Calculated properties

Within DFT-r2SCAN, Fe3Ni in P4/mmm is found to have a Ni atomic magnetic moment μ(Ni) of 0.99 μB.